Calculated properties

B-Nb2O5, O_i, in the growth that favours it most; r2SCAN with HSE06 band edges; formation energy with Fermi level at valence band top (charge 0): 2.85 eV; formation energy with Fermi level at valence band top (charge -1): 5.37 eV; formation energy with Fermi level at valence band top (charge -2): 7.68 eV